Calculated properties

According to DFT (r2SCAN), Co2CrS4 (Imma, no. 74) has a magnetic moment of 0.00 Bohr magnetons per atom.

At the DFT (r2SCAN) level, Y2Ir2Cu (C2/c, no. 15) shows a shortest Ir–Cu distance of 2.56 angstrom and a shortest Y–Ir distance of 2.86 angstrom.

At the DFT (r2SCAN) level, Mo2Fe21B6 (Fm-3m) shows a 4d-projected electron count per Mo site in the occupied bands of 5.3, a centroid of the occupied Mo 4d PDOS (E_F = 0) of -3.16 eV, a 3d-projected electron count per Fe site in the occupied bands of 6.7, a centroid of the occupied Fe 3d PDOS (E_F = 0) of -2.81 eV, a 2p-projected electron count per B site in the occupied bands of 2.9 and a centroid of the occupied B 2p PDOS (E_F = 0) of -4.41 eV.

According to DFT (r2SCAN), Sr2CaAg2Al7 (R-3m) has a strontium electric field gradient (V_zz) of -1.13 ×10²¹ V/m², an EFG asymmetry parameter η at the Sr site of 0.00, a Sr quadrupolar coupling magnitude of 8.31 MHz, a maximum strontium nuclear quadrupole resonance (NQR) frequency of 1.39 MHz, a calcium electric field gradient (V_zz) of 1.43 ×10²¹ V/m² and an EFG asymmetry parameter η at the Ca site of 0.00.

According to DFT (r2SCAN), TlBa2PaO6 (C2/m) has an atomic volume of 16.6 Å^3/atom.

According to r2SCAN with HSE06 band edges, Pb(i) in cerussite (lead carbonate) (in the growth that favours it most) (remark: further charges may be stable) has a formation energy at the VBM for charge state +4 of -3.34 eV, a formation energy at the VBM for charge state +3 of -2.57 eV, a formation energy at the VBM for charge state +2 of -2.67 eV, a formation energy at the VBM for charge state +1 of 0.70 eV and a formation energy at the VBM for charge state 0 of 3.76 eV.

According to DFT (r2SCAN), Ni8Sb (I4/mmm, no. 139) has a total spin moment (SOC included) of 3.57 μB per formula unit.

According to DFT (r2SCAN), La2AgIn8 (P4/mmm, no. 123) has a spectral reflectance R(λ) at 450 nm of 65 %, a spectral reflectance R(λ) at 550 nm of 73 %, a spectral reflectance R(λ) at 633 nm of 73 % and a spectral reflectance R(λ) at 650 nm of 73 %.

At the PBE0 level, scheelite-type hafnium germanate shows a calculated minimum vertical gap between the valence and conduction bands of 7.16 eV, a calculated band gap with SOC of 6.98 eV, a ρ of 8.46 g/cm³ and a decomposition energy ΔE_d (compound minus competing phases) of -20 meV atom⁻¹.

According to r2SCAN+rVV10, a (010)-oriented surface of ordered Sn0.5Ge0.5Se (Pmc2_1, no. 26) (outermost layer Sn, subsurface 2 Se, from the bulk band edges) has a conduction band minimum below the vacuum level of 3.65 eV.

According to DFT (r2SCAN), K3Sr2PtO6 (C2/m, no. 12) has a magnetic moment of 0.00 Bohr magnetons per atom.

At the hybrid DFT (HSE06) level, PtAlO4 (I41md) shows a calculated bandgap of 0.27 eV.

According to r2SCAN+rVV10 with HSE06 band edges, P6_3/mmc technetium(0001) on C2/m gallium telluride (20-1) (remark: this method failed a lab check: a barrier's change between two metals on one substrate) has an n-SBH of 0.67 eV and a p-SBH of 0.98 eV.

According to r2SCAN+U, MgSnVCl6 (P-31c) has a Cl quadrupolar coupling magnitude of 16.6 MHz and a maximum chlorine nuclear quadrupole resonance (NQR) frequency of 8.81 MHz.

At the DFT (r2SCAN) level, Mg migration by the vacancy mechanism in Sc2O3 (Ia-3) (bixbyite, on Sc's site, paired with a vacancy of Sc, charge -4) (remark: The guest and the vacancy have formal charges of one sign, so they may repel, and be kept together only by the definition) shows a ΔE_m for 3D migration of 2.37 eV and an energy of the highest-lying transition state in which the impurity atom moves of 1.93 eV.

According to r2SCAN+U+rVV10 shifted to the HSE06 gap, KBiMn2Cl8 (P-1, no. 2) has a photon energy at which the direct absorption coefficient reaches 1 μm⁻¹ of 4.14 eV, a calculated absorption onset relative to the band gap of 0.09 eV, a photon energy at which the direct absorption coefficient reaches 10 μm⁻¹ of 4.48 eV, a direct-transition absorption coefficient α(589 nm) of 0.00 per μm and an ideal solar cell efficiency for a 0.5 μm thick absorber with direct absorption only of 0.0 %.

At the PBEsol+SOC level, Sn3Ge (P-4m2) shows a phonon energy at 50% accumulation of the 77 K electrical resistivity of 5.6 meV.

According to r2SCAN+SOC, electrons in PdPt3Se8 (R-3m, no. 166) (remark: The undoped crystal's own electrons and holes change the coefficient by 10 μV/K or more up to 10²⁰ per cm³ at 300 K, up to 10²⁰ at 600 K and up to 10²⁰ at 900 K, and the second set's often at heavier doping and lower temperature too. Those values hang on the overlap, and on giving electrons and holes the same relaxation time. r2SCAN can close a real gap. HSE06 gives these bands a gap of 0.06 eV) has a maximum PF/τ at 300 K of 4.9 ×10¹⁰ W/(m K² s), a maximum PF/τ at 600 K of 15 ×10¹⁰ W/(m K² s) and a maximum PF/τ at 900 K of 31 ×10¹⁰ W/(m K² s).

According to DFT (r2SCAN), Zr6Ga3C2N (C2/m, no. 12) has a C11 of 280 GPa, a C12 of 68.0 GPa, a C13 of 83.0 GPa, a C22 of 280 GPa, a C23 of 84.1 GPa and a C33 of 226 GPa.

According to r2SCAN+rVV10, Tl3Mg2Br7 (Cmmm, no. 65) has a formation energy of -1.29 eV/atom.

According to DFT (r2SCAN), MnZn (P4/nmm, no. 129) has a spectral reflectance R(λ) at 450 nm of 51 %, a spectral reflectance R(λ) at 550 nm of 46 %, a spectral reflectance R(λ) at 633 nm of 50 % and a spectral reflectance R(λ) at 650 nm of 52 %.

According to DFT (r2SCAN), Si(001)/TiSi(101) heterointerface with P atoms occupying Si sites (0.84×10¹⁴ per cm²) (remark: an idealized interface; this method failed its lab check) has a segregation energy from bulk Si of -0.91 eV, a segregation energy from bulk TiSi of 0.00 eV and a change in n-type Schottky barrier height (doped − undoped) of -0.01 eV.

According to SCAN, BaCuZn2 (R-3m, no. 166) (remark: doubtful: it includes the strain energy of another functional's geometry) has a formation energy of -0.19 eV/atom.

According to r2SCAN+rVV10, the Fm-3m platinum(110)/F-43m gallium arsenide (110) interface (remark: this method failed a lab check: work of separation) has a W_sep of 2.86 J/m^2.